Calculated properties

r2SCAN+SOC predicts that conduction-band electrons in scandium(III) telluride (Fddd, No. 70) (remark: The undoped crystal's own electrons and holes change the coefficient by 10 μV/K or more up to 10²⁰ per cm³ at 300 K, up to 10²⁰ at 600 K and up to 10²⁰ at 900 K, and the second set's often at heavier doping and lower temperature too. Those values hang on the overlap, and on giving electrons and holes the same relaxation time. r2SCAN can close a real gap. HSE06 gives these bands a gap of 0.26 eV) has an absolute Seebeck coefficient S(T = 300 K) at doping level N = 1e+18 cm⁻³ of -22 uV/K, an absolute Seebeck coefficient S(T = 300 K) at doping level N = 1e+19 cm⁻³ of -59 uV/K, an absolute Seebeck coefficient S(T = 300 K) at doping level N = 1e+20 cm⁻³ of -119 uV/K and an absolute Seebeck coefficient S(T = 300 K) at doping level N = 1e+21 cm⁻³ of -33 uV/K. r2SCAN+SOC predicts that holes in As2 Ba2 Mg2 O1 (C2/m, No. 12) has an absolute Seebeck coefficient S(T = 300 K) at doping level N = 1e+18 cm⁻³ of 604 uV/K, an absolute Seebeck coefficient S(T = 300 K) at doping level N = 1e+19 cm⁻³ of 409 uV/K, an absolute Seebeck coefficient S(T = 300 K) at doping level N = 1e+20 cm⁻³ of 225 uV/K and an absolute Seebeck coefficient S(T = 300 K) at doping level N = 1e+21 cm⁻³ of 65 uV/K. HSE06+SOC predicts that conduction-band electrons in Br6 Sr1 Th1 (Pmma, No. 51) has an absolute Seebeck coefficient S(T = 300 K) at doping level N = 1e+18 cm⁻³ of -552 uV/K, an absolute Seebeck coefficient S(T = 300 K) at doping level N = 1e+19 cm⁻³ of -355 uV/K and an absolute Seebeck coefficient S(T = 300 K) at doping level N = 1e+20 cm⁻³ of -168 uV/K. r2SCAN+SOC gives holes in K2MgCl4 (I4/mmm) an absolute Seebeck coefficient S(T = 300 K) at doping level N = 1e+18 cm⁻³ of 684 uV/K, an absolute Seebeck coefficient S(T = 300 K) at doping level N = 1e+19 cm⁻³ of 486 uV/K, an absolute Seebeck coefficient S(T = 300 K) at doping level N = 1e+20 cm⁻³ of 291 uV/K and an absolute Seebeck coefficient S(T = 300 K) at doping level N = 1e+21 cm⁻³ of 126 uV/K. r2SCAN+SOC predicts that holes in Ag2Te4O11 (P-1) (remark: The holes are so heavy that they may hop rather than move in bands, which the calculation assumes) has an absolute Seebeck coefficient S(T = 300 K) at doping level N = 1e+18 cm⁻³ of 744 uV/K, an absolute Seebeck coefficient S(T = 300 K) at doping level N = 1e+19 cm⁻³ of 546 uV/K, an absolute Seebeck coefficient S(T = 300 K) at doping level N = 1e+20 cm⁻³ of 347 uV/K and an absolute Seebeck coefficient S(T = 300 K) at doping level N = 1e+21 cm⁻³ of 141 uV/K. r2SCAN+SOC predicts that holes in Al1 In1 Sr1 Te4 (P4/nbm, No. 125) (remark: The undoped crystal's own electrons and holes change the coefficient by 10 μV/K or more up to 10¹⁸ per cm³ at 900 K, and the second set's often at heavier doping and lower temperature too. Those values hang on the gap, and on giving electrons and holes the same relaxation time. r2SCAN usually makes a gap too narrow. HSE06 gives these bands a gap of 1.27 eV) has an absolute Seebeck coefficient S(T = 300 K) at doping level N = 1e+18 cm⁻³ of 564 uV/K, an absolute Seebeck coefficient S(T = 300 K) at doping level N = 1e+19 cm⁻³ of 367 uV/K, an absolute Seebeck coefficient S(T = 300 K) at doping level N = 1e+20 cm⁻³ of 181 uV/K and an absolute Seebeck coefficient S(T = 300 K) at doping level N = 1e+21 cm⁻³ of 48 uV/K. HSE06+SOC gives conduction-band electrons in Al2 Mg1 Si2 (P-3m1, No. 164) an absolute Seebeck coefficient S(T = 300 K) at doping level N = 1e+18 cm⁻³ of -18 uV/K, an absolute Seebeck coefficient S(T = 300 K) at doping level N = 1e+19 cm⁻³ of -18 uV/K, an absolute Seebeck coefficient S(T = 300 K) at doping level N = 1e+20 cm⁻³ of -22 uV/K and an absolute Seebeck coefficient S(T = 300 K) at doping level N = 1e+21 cm⁻³ of -34 uV/K. r2SCAN+SOC gives holes in K2Cd2O3 (P21/c) (remark: The undoped crystal's own electrons and holes change the coefficient by 10 μV/K or more up to 10¹⁸ per cm³ at 900 K, and the second set's often at heavier doping and lower temperature too. Those values hang on the gap, and on giving electrons and holes the same relaxation time. r2SCAN usually makes a gap too narrow. HSE06 gives these bands a gap of 1.93 eV) an absolute Seebeck coefficient S(T = 300 K) at doping level N = 1e+18 cm⁻³ of 582 uV/K, an absolute Seebeck coefficient S(T = 300 K) at doping level N = 1e+19 cm⁻³ of 388 uV/K, an absolute Seebeck coefficient S(T = 300 K) at doping level N = 1e+20 cm⁻³ of 218 uV/K and an absolute Seebeck coefficient S(T = 300 K) at doping level N = 1e+21 cm⁻³ of 95 uV/K. HSE06+SOC predicts that conduction-band electrons in Ge1 O5 Sn1 Sr1 (C2/c, No. 15) has an absolute Seebeck coefficient S(T = 300 K) at doping level N = 1e+18 cm⁻³ of -358 uV/K, an absolute Seebeck coefficient S(T = 300 K) at doping level N = 1e+19 cm⁻³ of -172 uV/K and an absolute Seebeck coefficient S(T = 300 K) at doping level N = 1e+20 cm⁻³ of -49 uV/K. r2SCAN+SOC gives conduction-band electrons in strontium hydroxide (Pnma, No. 62) an absolute Seebeck coefficient S(T = 300 K) at doping level N = 1e+18 cm⁻³ of -396 uV/K, an absolute Seebeck coefficient S(T = 300 K) at doping level N = 1e+19 cm⁻³ of -206 uV/K and an absolute Seebeck coefficient S(T = 300 K) at doping level N = 1e+20 cm⁻³ of -65 uV/K. HSE06+SOC predicts that conduction-band electrons in Cu2 Li1 P2 Y1 (P-3m1, No. 164) has an absolute Seebeck coefficient S(T = 300 K) at doping level N = 1e+18 cm⁻³ of -13 uV/K, an absolute Seebeck coefficient S(T = 300 K) at doping level N = 1e+19 cm⁻³ of -13 uV/K, an absolute Seebeck coefficient S(T = 300 K) at doping level N = 1e+20 cm⁻³ of -15 uV/K and an absolute Seebeck coefficient S(T = 300 K) at doping level N = 1e+21 cm⁻³ of -17 uV/K. HSE06+SOC gives conduction-band electrons in ordered Cd0.5Zn0.5S (Pna21, No. 33) an absolute Seebeck coefficient S(T = 300 K) at doping level N = 1e+18 cm⁻³ of -282 uV/K, an absolute Seebeck coefficient S(T = 300 K) at doping level N = 1e+19 cm⁻³ of -112 uV/K and an absolute Seebeck coefficient S(T = 300 K) at doping level N = 1e+20 cm⁻³ of -29 uV/K. HSE06+SOC gives electrons in ThAgPO (P4/nmm) an absolute Seebeck coefficient S(T = 300 K) at doping level N = 1e+18 cm⁻³ of -297 uV/K, an absolute Seebeck coefficient S(T = 300 K) at doping level N = 1e+19 cm⁻³ of -125 uV/K and an absolute Seebeck coefficient S(T = 300 K) at doping level N = 1e+20 cm⁻³ of -36 uV/K. r2SCAN+SOC predicts that conduction-band electrons in N2 Sr1 Ti1 (P4/nmm, No. 129) (remark: The undoped crystal's own electrons and holes change the coefficient by 10 μV/K or more up to 10¹⁸ per cm³ at 900 K, and the second set's often at heavier doping and lower temperature too. Those values hang on the gap, and on giving electrons and holes the same relaxation time. r2SCAN usually makes a gap too narrow. HSE06 gives these bands a gap of 1.94 eV) has an absolute Seebeck coefficient S(T = 300 K) at doping level N = 1e+18 cm⁻³ of -463 uV/K, an absolute Seebeck coefficient S(T = 300 K) at doping level N = 1e+19 cm⁻³ of -265 uV/K and an absolute Seebeck coefficient S(T = 300 K) at doping level N = 1e+20 cm⁻³ of -80 uV/K. r2SCAN+SOC predicts that electrons in AsSe2 (C2) (remark: The undoped crystal's own electrons and holes change the coefficient by 10 μV/K or more up to 10¹⁸ per cm³ at 900 K, and the second set's often at heavier doping and lower temperature too. Those values hang on the gap, and on giving electrons and holes the same relaxation time. r2SCAN usually makes a gap too narrow. HSE06 gives these bands a gap of 1.72 eV) has an absolute Seebeck coefficient S(T = 300 K) at doping level N = 1e+18 cm⁻³ of -570 uV/K, an absolute Seebeck coefficient S(T = 300 K) at doping level N = 1e+19 cm⁻³ of -372 uV/K, an absolute Seebeck coefficient S(T = 300 K) at doping level N = 1e+20 cm⁻³ of -183 uV/K and an absolute Seebeck coefficient S(T = 300 K) at doping level N = 1e+21 cm⁻³ of -62 uV/K. r2SCAN+SOC predicts that holes in In2 O5 Sr2 (C2/m, No. 12) has an absolute Seebeck coefficient S(T = 300 K) at doping level N = 1e+18 cm⁻³ of 680 uV/K, an absolute Seebeck coefficient S(T = 300 K) at doping level N = 1e+19 cm⁻³ of 482 uV/K, an absolute Seebeck coefficient S(T = 300 K) at doping level N = 1e+20 cm⁻³ of 286 uV/K and an absolute Seebeck coefficient S(T = 300 K) at doping level N = 1e+21 cm⁻³ of 114 uV/K. HSE06+SOC gives conduction-band electrons in yttrium sesquichloride (C2/m, No. 12) an absolute Seebeck coefficient S(T = 300 K) at doping level N = 1e+18 cm⁻³ of -624 uV/K, an absolute Seebeck coefficient S(T = 300 K) at doping level N = 1e+19 cm⁻³ of -426 uV/K, an absolute Seebeck coefficient S(T = 300 K) at doping level N = 1e+20 cm⁻³ of -237 uV/K and an absolute Seebeck coefficient S(T = 300 K) at doping level N = 1e+21 cm⁻³ of -98 uV/K. HSE06+SOC gives holes in ZnTa2O6 (Pbcn) an absolute Seebeck coefficient S(T = 300 K) at doping level N = 1e+18 cm⁻³ of 688 uV/K, an absolute Seebeck coefficient S(T = 300 K) at doping level N = 1e+19 cm⁻³ of 490 uV/K, an absolute Seebeck coefficient S(T = 300 K) at doping level N = 1e+20 cm⁻³ of 299 uV/K and an absolute Seebeck coefficient S(T = 300 K) at doping level N = 1e+21 cm⁻³ of 141 uV/K. HSE06+SOC predicts that conduction-band electrons in Ca2 Mg1 O3 (Immm, No. 71) has an absolute Seebeck coefficient S(T = 300 K) at doping level N = 1e+18 cm⁻³ of -456 uV/K, an absolute Seebeck coefficient S(T = 300 K) at doping level N = 1e+19 cm⁻³ of -267 uV/K, an absolute Seebeck coefficient S(T = 300 K) at doping level N = 1e+20 cm⁻³ of -118 uV/K and an absolute Seebeck coefficient S(T = 300 K) at doping level N = 1e+21 cm⁻³ of -45 uV/K. r2SCAN+SOC predicts that conduction-band electrons in Ca3 La4 O9 (R3, No. 146) has an absolute Seebeck coefficient S(T = 300 K) at doping level N = 1e+18 cm⁻³ of -446 uV/K, an absolute Seebeck coefficient S(T = 300 K) at doping level N = 1e+19 cm⁻³ of -253 uV/K, an absolute Seebeck coefficient S(T = 300 K) at doping level N = 1e+20 cm⁻³ of -92 uV/K and an absolute Seebeck coefficient S(T = 300 K) at doping level N = 1e+21 cm⁻³ of -8 uV/K. r2SCAN+SOC gives conduction-band electrons in vanadium(V) oxide (Cc, No. 9) an absolute Seebeck coefficient S(T = 300 K) at doping level N = 1e+18 cm⁻³ of -565 uV/K, an absolute Seebeck coefficient S(T = 300 K) at doping level N = 1e+19 cm⁻³ of -368 uV/K, an absolute Seebeck coefficient S(T = 300 K) at doping level N = 1e+20 cm⁻³ of -182 uV/K and an absolute Seebeck coefficient S(T = 300 K) at doping level N = 1e+21 cm⁻³ of -59 uV/K. r2SCAN+SOC predicts that electrons in Rb2PaF7 (C2/c) (remark: The electrons are so heavy that they may hop rather than move in bands, which the calculation assumes) has an absolute Seebeck coefficient S(T = 300 K) at doping level N = 1e+18 cm⁻³ of -821 uV/K, an absolute Seebeck coefficient S(T = 300 K) at doping level N = 1e+19 cm⁻³ of -622 uV/K, an absolute Seebeck coefficient S(T = 300 K) at doping level N = 1e+20 cm⁻³ of -424 uV/K and an absolute Seebeck coefficient S(T = 300 K) at doping level N = 1e+21 cm⁻³ of -221 uV/K. HSE06+SOC gives conduction-band electrons in ordered Ba0.25Sr0.75TiO3 (I4mm, No. 107) an absolute Seebeck coefficient S(T = 300 K) at doping level N = 1e+18 cm⁻³ of -504 uV/K, an absolute Seebeck coefficient S(T = 300 K) at doping level N = 1e+19 cm⁻³ of -309 uV/K, an absolute Seebeck coefficient S(T = 300 K) at doping level N = 1e+20 cm⁻³ of -136 uV/K and an absolute Seebeck coefficient S(T = 300 K) at doping level N = 1e+21 cm⁻³ of -58 uV/K. HSE06+SOC gives conduction-band electrons in ordered Ba1.5Sr0.5GeO4 (P-3m1, No. 164) an absolute Seebeck coefficient S(T = 300 K) at doping level N = 1e+18 cm⁻³ of -372 uV/K, an absolute Seebeck coefficient S(T = 300 K) at doping level N = 1e+19 cm⁻³ of -184 uV/K and an absolute Seebeck coefficient S(T = 300 K) at doping level N = 1e+20 cm⁻³ of -54 uV/K.